First-principles data

* ZrZnBi2O6 (R3), hole carriers: r²SCAN + spin-orbit coupling Seebeck coefficient at 600 K (doping 1e+18 per cm³) 822 μV/K, Seebeck coefficient at 600 K (doping 1e+19 per cm³) 624 μV/K, Seebeck coefficient at 600 K (doping 1e+20 per cm³) 425 μV/K, Seebeck coefficient at 600 K (doping 1e+21 per cm³) 226 μV/K
* Al3MnMg2S8 (R-3m), absolute temperature 600 K: r²SCAN (remark: metallic, and in good metals electrons carry most of the heat; the lattice part leaves out scattering by electrons, so may be too high) lattice thermal conductivity 3.2 W/(m K), isotopically pure lattice thermal conductivity 3.2 W/(m K), lattice thermal conductivity in 100 nm grains 2.5 W/(m K), lattice thermal diffusivity 1.5 mm²/s, isochoric heat capacity 2.11 MJ/(m³ K), heat capacity weighted anharmonic linewidth percent of frequency 4.6
* SnVRh2 (I4/mmm): r²SCAN highest mode slope 2.2 cm-1/GPa, highest mode Gruneisen parameter 1.86, least Gruneisen parameter of modes from 50 cm-1 1.8, bulk modulus 190 GPa
* ordered Sr0.5Ca0.5Zn2 (Imm2): r²SCAN volume 22.0 Å³ per atom
* Zr2GdF11 (Ibam): r²SCAN net magnetic moment 0.50 μB per atom
* NiCl2F2 (P4/mbm): r²SCAN+U+rVV10 hole mass (in the ab plane) 0.68 m_e
* Cu3NbTi4 (P4/mmm): HSE06 theoretical band gap 0.00 eV
* BiOF (P21/c): r²SCAN electron density of states mass 1.1 m_e, effective density of conduction states at 300 K 3.1e+19 per cm³, distance to the next conduction band 0.26 eV, hole mass 2.4 m_e, hole density of states mass 6.1 m_e, effective density of valence states at 300 K 3.8e+20 per cm³
* C30H22N8O2 (P-1): r²SCAN+rVV10 energy above hull 228 meV/atom, cohesive energy 5.30 eV/atom, density 1.49 g/cm³
* amorphous In80Al13Zn7 oxide: r²SCAN+rVV10 (remark: a learned potential made the glass) Cahill-Pohl minimum thermal conductivity at 300 K 0.94 W/(m K), Cahill-Pohl minimum thermal conductivity at high temperature 1.1 W/(m K), longitudinal speed of sound 5.26 km/s, transverse speed of sound 2.60 km/s
* Fddd RuAl2(111) on F-43m GaSb(110): r²SCAN+rVV10 with HSE06 band edges valence offset (film less substrate) 0.40 eV, conduction offset (film less substrate) 0.38 eV
* Y6C2I7 (C2/m): r²SCAN+rVV10 net spin moment (with spin-orbit coupling) 0.18 μB per formula unit
* V3InC (Cmcm): r²SCAN resistivity times mean free path along worst axis 52.3 ×10⁻¹⁶ Ω m²
* Cr5CsSe8 (C2/m), absolute temperature 600 K: r²SCAN median speed (heat carriers along the best direction) 1.6 km/s, median lifetime (heat carriers along the best direction) 4.0 ps
* BaAgInSe3 (P21/m): r²SCAN+rVV10 electrons per atom (filled shells, In 5p) 1.6, electrons per atom (filled shells, Se 4p) 4.9, band centre from the valence band top (filled shells, Se 4p) -2.34 eV
* SnSi5 (I-4m2): r²SCAN hole mass (harmonic mean over directions) 0.191 m_e
* Hf6N (P-31m): r²SCAN bulk modulus 133 GPa
* CoRhYP2 (I-4m2): SevenNet-0 (machine-learned potential) (remark: not the ground state) lowest optical phonon at the zone centre (negative if imaginary) 99.88 cm⁻¹
* PtFe4 (I4/m): r²SCAN bulk modulus 197 GPa
* La4C2S (R-3m): r²SCAN+rVV10 elastic constant (C11) 99.8 GPa, elastic constant (C12) 36.7 GPa, elastic constant (C13) 19.4 GPa, elastic constant (C33) 73.1 GPa, elastic constant (C44) -0.3 GPa, elastic constant (C14) 0.6 GPa
* Al4GaCu7 (P-1): r²SCAN interband ε2 (0.5 eV) 97, interband ε2 (0.75 eV) 46, interband ε2 (1 eV) 22, interband ε2 (1.25 eV) 17, interband ε2 (1.5 eV) 21, interband ε2 (2 eV) 27
* PuMn2Ba3O9 (P-3m1): r²SCAN+U site moments (Mn) 3.46 μB, site moments (Pu) 2.41 μB
* Zr4O2SbS (P-6m2): r²SCAN formation energy -1.78 eV per atom
* Zn2ScGe (P4/mmm), (113) face: r²SCAN+rVV10 work function 3.77 eV